Simulation summary

## Sr2GeS4 in P21/m
r²SCAN+rVV10 results
hull distance: 0.0 meV per atom
cohesive energy (E_coh): 4.55 eV atom⁻¹
theoretical density: 3.59 g/cm³
experimental value: density 3.51 g/cm³ (monoclinic)

## La3AuAl3 in C2/m
DFT-r2SCAN results
spectral position of the reflectivity minimum: 740 nm
reflectance at the dip minimum: 54 %

## IrPdTi6 in I4/mmm, #139
DFT-r2SCAN results
avg. Bader charge (Ti): 0.60 e
avg. Bader charge (Ir): -2.08 e
avg. Bader charge (Pd): -1.34 e

## PbTi3O7 in P21/m, Mn on Ti's site, site 2e at 0.55 0.25 0.9
r²SCAN with HSE06 band edges results
(0/-) charge transition level above the VBM: 1.82 eV
(0/-) charge transition level below the CBM: 1.50 eV
(-/2-) charge transition level above the VBM: 2.50 eV
(-/2-) charge transition level below the CBM: 0.82 eV

## ordered Mg0.5Zn0.5SiAs2 in I-4, #82
DFT-HSE06 results
magnetization M: 0.0 μB/atom

## I41/amd YSi2(001) on R-3m NaErS2(10-14)
r²SCAN+rVV10 with HSE06 band edges results
remark: this method failed a lab check: a barrier's change between two metals on one substrate; 4f levels left out
electron barrier height: 0.85 eV
hole barrier height: 2.29 eV

## ordered BeCdSe0.5Te1.5 in Fmm2, #42
DFT-PBEsol results
remark: without LO-TO splitting
highest optical phonon frequency at Γ: 461 cm^-1

## EuI8Pb3 in R-3m, #166
r²SCAN+rVV10 shifted to the HSE06 gap results
long-wavelength refractive index: 2.17
optical permittivity ε_opt: 4.72
refractive index at 589 nm: 2.27
Δn (long-wavelength limit): 0.046
birefringence at 589 nm: 0.063
E_onset (direct absorption, α = 1/μm): 2.78 eV